NaSr<sub>2</sub>InI<sub>2</sub>Br<sub>4</sub> in P1, no. 1 by DFT-PBEsol => unit cell volume (10 atoms) 379.9 Å³
ordered Sr<sub>0.5</sub>Ca<sub>1.5</sub>Si<sub>0.5</sub>Ge<sub>0.5</sub>O<sub>4</sub> in C2, no. 5 by HISS => volume of the unit cell 389.4 Å³, number of atoms in the cell 28
Ir7Sn in Fm-3m by vdW-DF3-opt2 => unit cell volume 475.5 Å³, number of atoms in the cell 32
FeGaB in Pmmm by DFT-r2SCAN => unit cell volume 135.2 Å³, number of atoms in the cell 12
cassiterite (SnO<sub>2</sub>) by PET-OMat-S+D3(BJ) (machine-learned potential) => conventional cell volume 74.52 Å³, number of atoms in the cell 6, volume per atom 12.42 Å³
AlGaSbBi in I2<sub>1</sub>2<sub>1</sub>2<sub>1</sub>, no. 24 by DFT-r2SCAN => volume of the unit cell (Z = 4) 489.7 Å³
SrI<sub>2</sub> in I4<sub>1</sub>/amd, no. 141 by r2SCAN+rVV10 => cell volume 571.3 Å³, number of formula units Z 4
PInO<sub>3</sub> in Cmc2<sub>1</sub>, no. 36 by r2SCAN+D3(BJ)-ATM => volume of the conventional unit cell 265.3 Å³, number of atoms in the cell 20, volume per atom 13.27 Å³
Cd<sub>2</sub>SeTe in R3m, no. 160 by PET-OMat-S+D3(BJ) (machine-learned potential) => cell volume (hexagonal axes) 758.5 Å³, number of formula units Z 6
GaN in P-6m2 by GFN1-xTB (tight binding) => volume of the unit cell (2 atoms) 23.40 Å³, volume per atom 11.70 Å³
ordered Ge<sub>0.25</sub>Si<sub>0.75</sub>O<sub>2</sub> in P312, no. 149 by DFT-PBE => unit cell volume 399.9 Å³, number of atoms in the cell 24, volume per atom 16.66 Å³
BiGa31O48 in P1 by r2SCANh => unit cell volume 757.6 Å³, number of formula units Z 1